{"formula": "NiAs-type NbS", "case": "(10-10) face, top layer S, then 2 Nb", "xc": "r2SCAN", "outer atoms move out from slab middle (S) [Å]": 0.04}
{"formula": "triclinic GeAt4O12", "sg": "P-1", "case": "point defect At_i", "xc": "DD-RSH-CAM", "transition level above valence band (+5/+4) [eV]": 1.02, "transition level below conduction band (+5/+4) [eV]": 3.08}
{"formula": "Pm-3m CsBr(110)/P3_121 Te(10-10) junction", "xc": "r²SCAN+rVV10", "work of separation [J/m²]": 0.286, "shortest distance across [Å]": 3.43, "interface dipole [eV]": -0.750}
{"formula": "orthorhombic ZrNbO4F", "sg": "P222_1", "xc": "r2SCAN", "rms displacement at 298 K (Zr, a) [Å]": 0.059, "rms displacement at 298 K (Zr, b) [Å]": 0.063, "rms displacement at 298 K (Zr, c) [Å]": 0.076, "rms displacement at 298 K (Nb, a) [Å]": 0.073, "rms displacement at 298 K (Nb, b) [Å]": 0.060, "rms displacement at 298 K (Nb, c) [Å]": 0.059}
{"formula": "Y2Al3", "sg": "Cmce", "xc": "r2SCAN", "colour CIELAB (L*)": 77, "colour CIELAB (a*)": 3, "colour CIELAB (b*)": 1, "colour CIELAB (C*)": 3}
{"formula": "Mg8Ni7RuRh8In8", "sg": "F-43m", "xc": "r2SCAN", "volume [Å³ per atom]": 15.1}
{"formula": "tetragonal Co3Pd2Si5", "sg": "P4/mmm", "xc": "r²SCAN+rVV10", "density of states within about 0.2 eV of the Fermi level [states/eV per atom]": 0.697}
{"formula": "triclinic Sb2S3", "sg": "P-1", "case": "mobile holes (h⁺)", "xc": "HSE06 + SOC", "Seebeck coefficient at 300 K (doping 1e+18 per cm³) [μV/K]": 566, "Seebeck coefficient at 300 K (doping 1e+19 per cm³) [μV/K]": 368, "Seebeck coefficient at 300 K (doping 1e+20 per cm³) [μV/K]": 178, "Seebeck coefficient at 300 K (doping 1e+21 per cm³) [μV/K]": 44}
{"formula": "orthorhombic Be2PN3", "sg": "Cmc2_1", "case": "point defect Va_N, 8b site (0.16, 0.17, 0.38)", "xc": "r²SCAN with HSE06 band edges", "remark": "further charges may be stable", "zero phonon line (hole capture at charge -1) [eV]": 4.49, "relaxation energy (hole capture at charge -1) [eV]": 1.17, "mean phonon energy (hole capture at charge -1) [meV]": 78, "lower bound on the Huang Rhys factor (hole capture at charge -1)": 15.1, "classical barrier to nonradiative capture (hole capture at charge -1) [eV]": 2.34, "emission peak if radiative (hole capture at charge -1) [eV]": 3.31}
{"formula": "cubic CrPt7", "sg": "Fm-3m", "xc": "r2SCAN", "remark": "metallic, and in good metals electrons carry most of the heat", "bulk over shear modulus": 3.66, "longitudinal sound speed [km/s]": 4.20, "transverse sound speed [km/s]": 1.88, "mean sound speed [km/s]": 2.12, "Debye temperature [K]": 255, "minimum lattice thermal conductivity [W/(m K)]": 0.72}
{"formula": "hexagonal MgCuBi", "sg": "P6_3mc", "xc": "r2SCAN", "mean interband ε2 from 800 to 2500 nm": 12}
{"formula": "FePdCu2", "sg": "P4mm", "case": "+1% uniaxial strain along [100]", "xc": "PBEsol", "lowest optical phonon at the zone centre (negative if imaginary) [cm⁻¹]": 123.8}
{"formula": "monoclinic Ag2ZnGeSe3Te", "sg": "Cm", "xc": "PET-OMAD-S (machine-learned potential)", "volume [Å³ per atom]": 25.5}
{"formula": "monoclinic Li3Rh2PuS6", "sg": "C2/m", "xc": "r²SCAN shifted to the HSE06 gap", "calculated onset above band gap [eV]": 0.12, "onset of direct absorption at 10 per μm [eV]": 1.86, "direct absorption at 589 nm [per μm]": 13, "efficiency of an ideal solar cell 0.5 μm thick by direct absorption [%]": 25.0}
{"formula": "triclinic C13H7Cl3O2", "sg": "P-1", "xc": "r²SCAN+rVV10", "bulk modulus [GPa]": 10}
{"formula": "cubic Er4Ir7Ge6", "sg": "Im-3m", "xc": "r2SCAN", "mean Bader basin volume (Er) [Å³]": 13.7, "mean Bader basin volume (Ir) [Å³]": 19.8, "mean Bader basin volume (Ge) [Å³]": 15.5}